First-principles data

Within SevenNet-l3i5 (machine-learned potential), BaSrHf2O6 (I-42m) is found to have a cell volume V of 288.1 Å³, a number of formula units Z of 2 and a volume per atom of 14.40 Å³. Within MACE-MPA-0 (machine-learned potential), In2GaAlO6 (Cm, #8) is found to have a cell volume V of 250.5 Å³ and a number of atoms in the cell of 20. titanium cobalt antimonide (TiCoSb) (Pnma, #62) was studied in r2SCAN meta-GGA, where its cell volume V (12 atoms) equals 195.7 Å³. Within RPBE, Na3Li3Bi2 (P3m1, #156) is found to have a cell volume V of 223.6 Å³ and a number of formula units Z of 1. ordered Sn2.5Ge0.5C2 (R3m, #160) was studied in rev-vdW-DF2, where its cell volume V (hexagonal axes, 30 atoms) equals 551.6 Å³. Within r2SCAN+rVV10, La2NdAlBr3 (P4/mmm) is found to have a cell volume V (Z = 1) of 226.5 Å³. Within r2SCAN meta-GGA, HgSnN2 (I-42d, #122) is found to have a cell volume V (Z = 4) of 257.6 Å³. InZrCu4 (F-43m) was studied in HSE06 hybrid DFT, where its cell volume V (Z = 4) equals 357.1 Å³ and its volume per atom equals 14.88 Å³. Within DFT (PBE), Cs2PdHgCl6 (I4/mmm) is found to have a cell volume V of 644.5 Å³ and a number of atoms in the cell of 20. Within SevenNet-0 (machine-learned potential), Lu2YAlO6 (I4/m, #87) is found to have a cell volume V (20 atoms) of 242.7 Å³. beta-tin germanium (I41/amd, #141) was studied in PET-MAD-S 1.6 (machine-learned potential), where its cell volume V (4 atoms) equals 74.87 Å³ and its volume per atom equals 18.72 Å³. Cd2Mg2S3Se (R3m, #160) was studied in PET-OMat-S+D3(BJ) (machine-learned potential), where its cell volume V (hexagonal axes, 24 atoms) equals 590.2 Å³. Within DFT-LDA, Sn7STe6 (R-3m, #166) is found to have a cell volume V (hexagonal axes, Z = 3) of 1232 Å³ and a volume per atom of 29.33 Å³. Within vdW-DF3-opt2, ZrP2S6 (P42/m) is found to have a cell volume V (18 atoms) of 421.9 Å³. La3Pt2AuIn3 (P-62m) was studied in HSEsol, where its cell volume V equals 212.5 Å³, its number of atoms in the cell equals 9 and its volume per atom equals 23.61 Å³. Within r2SCAN meta-GGA, Ti3Pd5 (P4/mmm) is found to have a cell volume V of 122.8 Å³ and a number of formula units Z of 1.